Computed values

## double perovskite Cs₂AgAsCl₆ (No. 225)
r²SCAN+rVV10 results
electron density-of-states effective mass: 0.89 m0
effective density of states in the conduction band at 300 K: 2.1e+19 cm^-3
E_CB2 − E_CB1: 2.05 eV
hole eff. mass: 0.42 m0
mh* (DOS): 1.1 m0
valence-band effective DOS at 300 K: 3e+19 cm^-3

## Cu₃MgFe₂O₈ (No. 12), temperature: 300
HSE06 results
four-phonon scattering fraction for heat-carrying phonons at 300 K (BTE, HSE06): 3.4 %
cutoff MFP giving half of the total lattice thermal conductivity at 300 K by the BTE with the HSE06 hybrid functional: 115.8 nm

## In3NAs2 (P3m1), -1% biaxial strain in the (10-10) plane
PBEsol results
volume per atom: 23.4 Å³ per atom

## SrCa₃S₄ (No. 166)
mTASK results
hole conductivity effective mass (directional harmonic mean): 0.629 m0

## F-43m DyNiSb(100) on I4/mmm Sr2TiO4(001)
r²SCAN+rVV10 with HSE06 band edges results
remark: 4f levels left out
VBO (DyNiSb − Sr₂TiO₄): 3.18 eV
CBO (DyNiSb − Sr₂TiO₄): 0.0741 eV

## In₃AuP₄ (No. 121)
r2SCAN results
density: 5.615 g/cc
⟨dNN⟩: 2.469 Å
a: 5.734 Å
unit-cell edge length c: 11.97 Å
mean bond length between the P site and its 4 nearest neighbours: 2.521 Å

## calcium metaborate (No. 60), evaluated at temperature T = 300 K
r2SCAN results
CV per unit volume: 2.24 MJ/(m³ K)

## Ba₂Zn(BO₃)₂ (No. 12)
r2SCAN results
average Bader volume of Ba: 21.7 Å^3
average Bader volume of Zn: 9.1 Å^3
average Bader volume of B: 1.6 Å^3
average Bader volume of O: 13.9 Å^3

## Eu₆UO₁₂ (No. 148)
r2SCAN results
saturation magnetization: 1.49 T

## Sn(PF₆)F (No. 1), interstitial lithium, in the growth regime where the defect forms most readily
r²SCAN+rVV10 with HSE06 band edges results
remark: further charges may be stable
formation energy E_f of the defect with charge +1 for a Fermi level at the top of the valence band: -2.51 eV

## barium perchlorate (No. 70)
r2SCAN results
absolute value of eQV_zz/h at the chlorine nucleus: 2.28 MHz
highest nuclear quadrupole resonance frequency of chlorine: 1.16 MHz

## C₇H₁₂O₁₀SZn (No. 9)
r²SCAN with spin–orbit coupling results
magnitude of the valence-band spin splitting: 0.00 meV
CB spin splitting: 0.00 meV

## SrBiCuOSe₂ (No. 11)
r2SCAN results
oxygen electric field gradient (Vzz): 8.80 ×10²¹ V/m²
asymmetry parameter of the electric field gradient at O: 0.01
absolute value of eQV_zz/h at the oxygen nucleus: 5.44 MHz
highest nuclear quadrupole resonance frequency of oxygen: 1.63 MHz

## Rb2KZrSeClF4 (I4mm)
r2SCAN results
ΔEf: -2.96 eV/atom

## BaGaSn₂ (No. 11)
r2SCAN results
volume-normalised absorption cross-section of a small spherical particle in water over 400–700 nm: 12 μm²/μm³
volume-normalised absorption cross-section of a small spherical particle in water over 700–1350 nm: 6.1 μm²/μm³

## Rb₂CaCdP₂ (No. 72)
r²SCAN+rVV10 results
absolute value of eQV_zz/h at the calcium nucleus: 2.71 MHz
highest nuclear quadrupole resonance frequency of calcium: 0.579 MHz
cadmium electric field gradient (Vzz): -3.21 ×10²¹ V/m²
asymmetry parameter of the electric field gradient at Cd: 0.78
phosphorus electric field gradient (Vzz): -5.32 ×10²¹ V/m²
asymmetry parameter of the electric field gradient at P: 0.60

## Zn2FeCr3O8 (R-3m)
r²SCAN+U and HSE06 results
highest infrared-active longitudinal optical mode frequency: 699 cm-1

## CuFeIn₂O₅ (No. 187)
r²SCAN+U+rVV10 results
shear modulus G: 46 GPa
elastic modulus (E): 126 GPa

## hexagonal indium zinc sulfide (No. 186)
r²SCAN+rVV10 results
distance between the nearest zinc and sulfur atoms: 2.29 Å
distance between the nearest indium and sulfur atoms: 2.44 Å

## dirubidium hexafluoromanganate (No. 225)
r²SCAN+U results
frequency of the highest phonon mode: 673 cm-1
highest long-wavelength LO phonon frequency ωLO: 670 cm-1
phonon band center: 261 cm-1
Debye temperature from the mean phonon frequency: 500 K
width of the largest phonon bandgap: 165 cm-1
zero-point vibrational energy (ZPVE): 48.5 meV per atom

## Zn₂MoO₄(TeO₃) (No. 4)
r2SCAN results
remark: without LO-TO splitting
highest Γ-point phonon frequency: 934 cm-1

## glassy TeO₂, vanadium dopant on a tellurium site, average over sites
HSE06 results
remark: this method missed its lab check; a learned potential made the glass; only 3 of 6 sites gave a value
vertical CTL (+1 → 0) vs. VBM: 2.73 eV
EC − Et, vertical transition +1 → 0: 1.20 eV

## KNiSbBr2Cl4 (C2)
PET-OMat-S (machine-learned potential) results
softest optical mode frequency at q = 0 (negative if unstable): 26.73 cm-1

## TmFe₄B(101̄1) slab (No. 191), Tm termination above Fe
r2SCAN results
E_vac − EF: 3.25 eV